crystal & space group & theory & result \\
\hline
Na2ScPaSe4 & P2/m, No. 10 & r2SCAN & Sc 3d orbital occupancy per atom 1.7; Pa 6d orbital occupancy per atom 2.6; Pa 5f orbital occupancy per atom 1.8; occupied Pa 5f band center relative to the Fermi level -1.21 eV; Se 4p orbital occupancy per atom 4.7; occupied Se 4p band center relative to the Fermi level -3.85 eV \\
C9H12N2O5 & C2 & r2SCAN+rVV10 & N 2p orbital occupancy per atom 3.9; VBM-referenced center of mass of the occupied N 2p partial DOS -6.77 eV \\
YIn2PuSe4 & P2/m & r2SCAN+rVV10 & Y 4d orbital occupancy per atom 1.8; In 5s orbital occupancy per atom 1.9; VBM-referenced center of mass of the occupied In 5s partial DOS -3.34 eV; In 5p orbital occupancy per atom 1.0; Pu 6d orbital occupancy per atom 2.1; Pu 5f orbital occupancy per atom 5.3 \\
Bi3IrO7 & P-1 & r2SCAN & O 2p orbital occupancy per atom 4.9; occupied O 2p band center relative to the Fermi level -3.75 eV \\